Q: What does r2SCAN give for NaCaGeO3(OH) (space group P21)?
A: The cell volume V is 198.2 Å³ and the number of formula units Z is 2.

Task: estimate the PET-OMat-S (machine-learned potential) result for ordered PbGe₀.₅Sn₀.₅ (space group R3̄m, rhombohedral).
Answer: cell volume V (hexagonal axes, 24 atoms) 882.9 Å³ and volume per atom 36.79 Å³

Task: estimate the r²SCAN+rVV10 result for W₂Ga₅ (space group P4/mbm, tetragonal).
Answer: cell volume V (14 atoms) 220.8 Å³

Task: estimate the MACE-MPA-0+D3(BJ) (machine-learned potential) result for Ge₂N₂O (space group Cmc2₁, orthorhombic).
Answer: cell volume V 275.5 Å³ and number of atoms in the cell 20

Q: What does WC give for BaSrTi₂O₆ (space group R3m, rhombohedral)?
A: The cell volume V (hexagonal axes, 30 atoms) is 370.2 Å³.

Q: What does r2SCAN give for CaMoF₆ (space group R3̄m, rhombohedral)?
A: The cell volume V (hexagonal axes) is 305.1 Å³ and the number of atoms in the cell is 24.

Q: What does r2SCAN give for Y7Al24WO48 (space group C2)?
A: The cell volume V (Z = 2) is 1702 Å³ and the volume per atom is 10.64 Å³.

Task: estimate the LDA result for Cu2ZnSnS2Se2 (space group Fmm2).
Answer: cell volume V (Z = 4) 667.8 Å³ and volume per atom 20.87 Å³

Task: estimate the PBE result for GaC₆ (space group P6/mmm, hexagonal).
Answer: cell volume V (Z = 1) 101.4 Å³ and volume per atom 14.49 Å³

Task: estimate the r2SCAN result for CsCd₄PAs₂ (space group P4/mmm, tetragonal).
Answer: cell volume V (8 atoms) 219.3 Å³

Q: What does PBEsol give for CaSn₂N₂ (space group P3̄m1, trigonal)?
A: The cell volume V (5 atoms) is 85.85 Å³.

Task: estimate the PET-OMat-S (machine-learned potential) result for In8Al4P6SbAs5 (space group Cm).
Answer: cell volume V 1268 Å³ and number of atoms in the cell 48

Task: estimate the HSE06 result for ZrTaAs₂ (space group P6̄m2, hexagonal).
Answer: cell volume V (8 atoms) 151.2 Å³

Task: estimate the r2SCAN result for LaB₄ (space group P4/mbm, tetragonal).
Answer: cell volume V (20 atoms) 225.2 Å³

Task: estimate the PET-OMat-S (machine-learned potential) result for PtNiAl3 (space group P3m1).
Answer: cell volume V (Z = 1) 75.48 Å³

Task: estimate the r2SCAN result for Cd₂Zn₃S₂Se₃ (space group Imm2, orthorhombic).
Answer: cell volume V (20 atoms) 473.1 Å³

Task: estimate the MACE-MPA-0 (machine-learned potential) result for Mn₂Ni₃Au₃ (space group P4̄m2, tetragonal).
Answer: cell volume V 115.6 Å³ and number of atoms in the cell 8

Q: What does PBE give for B1 NaCl?
A: The cell volume V is 185.6 Å³ and the number of atoms in the cell is 8.

Task: estimate the r2SCAN result for tausonite (SrTiO₃).
Answer: cell volume V 59.65 Å³, number of atoms in the cell 5 and volume per atom 11.93 Å³

Task: estimate the LDA result for Mo (space group Im3̄m, cubic).
Answer: cell volume V 30.21 Å³ and number of atoms in the cell 2

Q: What does PBEsol give for SnPbGe₂ (space group Cc, monoclinic)?
A: The cell volume V (Z = 8) is 953.7 Å³ and the volume per atom is 29.80 Å³.

Task: estimate the LDA result for TaPt2Se4Te2 (space group C2/m).
Answer: cell volume V 410.9 Å³ and number of formula units Z 2

Task: estimate the r²SCAN-L result for CaCdAg₄ (space group F4̄3m, cubic).
Answer: cell volume V (Z = 4) 499.0 Å³ and volume per atom 20.79 Å³

Q: What does GAM give for CrB-type ScSi?
A: The cell volume V is 133.9 Å³ and the number of atoms in the cell is 8.

Task: estimate the HSE12 result for BaSrCrTaO₆ (space group F4̄3m, cubic) (remark: not the ground state).
Answer: cell volume V 502.6 Å³ and number of atoms in the cell 40

Q: What does PBEsol give for Na₃CrO₄ (space group I4̄2m, tetragonal)?
A: The cell volume V is 218.6 Å³ and the number of atoms in the cell is 16.

Task: estimate the PBEsol result for NbRuMo₂ (space group Imm2, orthorhombic).
Answer: cell volume V (Z = 2) 123.0 Å³ and volume per atom 15.38 Å³

Q: What does PBEsol give for body-centered cubic W?
A: The cell volume V (2 atoms) is 31.35 Å³.

Q: What does LDA give for YAuSn (space group R3m, rhombohedral)?
A: The cell volume V (hexagonal axes, 45 atoms) is 1048 Å³.

Task: estimate the PBEsol result for ZrSi2CGe2 (space group P3m1).
Answer: cell volume V (Z = 1) 97.79 Å³

Task: estimate the r2SCAN result for CaTh₂Ti₂N₆ (space group I4/mmm, tetragonal).
Answer: cell volume V 305.8 Å³ and number of atoms in the cell 22

Q: What does PET-OMAD-S (machine-learned potential) give for Nb₂W₄Mo₃ (space group P3̄m1, trigonal)?
A: The cell volume V (9 atoms) is 143.4 Å³.